Calculated properties

AlRh in R-3m; PET-OMAD-S (machine-learned potential); directionally averaged linear coefficient of thermal expansion (CTE) at 300 K 9.530 10⁻⁶/K; overall Grueneisen parameter (T = 300 K) 1.921; constant-pressure heat capacity at 300 K 45.40 J/(mol K); standard entropy at 298.15 K 51.30 J/(mol K)
Rb in Im-3m, pressure: 2 GPa; PET-OMAD-S (machine-learned potential); directionally averaged linear coefficient of thermal expansion (CTE) at 300 K 6.264 10⁻⁶/K; overall Grueneisen parameter (T = 300 K) 0.224; constant-pressure heat capacity at 300 K 24.86 J/(mol K); standard entropy at 298.15 K 66.02 J/(mol K); vs experiment: Rb (Im-3m) at ambient pressure: heat capacity 31.1 J/(mol K) (298 K), standard entropy 76.78 J/(mol K) (298.15 K); Rb (bcc, Im-3m) at ambient pressure: Grüneisen parameter 1.48; Rb (body-centered cubic, Im-3m) at ambient pressure: linear thermal expansion coefficient 90 10⁻⁶/K
rock-salt PbTe; LDA; directionally averaged linear coefficient of thermal expansion (CTE) at 300 K 16.29 10⁻⁶/K; overall Grueneisen parameter (T = 300 K) 1.909; constant-pressure heat capacity at 300 K 50.70 J/(mol K); standard entropy at 298.15 K 106.48 J/(mol K); vs experiment: linear thermal expansion coefficient 19.8 10⁻⁶/K (cubic, 300 K), Grüneisen parameter 2 (approximate value), heat capacity 50.7 J/(mol K) (NaCl type, 300 K), standard entropy 26.26 cal/(mol K) (altaite, 298.15 K)
ZnTe in F-43m; PET-OMAD-S (machine-learned potential); directionally averaged linear coefficient of thermal expansion (CTE) at 300 K 8.354 10⁻⁶/K; overall Grueneisen parameter (T = 300 K) 0.864; constant-pressure heat capacity at 300 K 48.36 J/(mol K); standard entropy at 298.15 K 81.62 J/(mol K); vs experiment: linear thermal expansion coefficient 8.2 10⁻⁶/K (300 K), Grüneisen parameter 0.07 (zincblende, low-temperature limit, from thermal expansion), heat capacity 51 J/(mol K) (sphalerite, 298 K), standard entropy 77.8 J/(mol K) (zincblende, 298 K)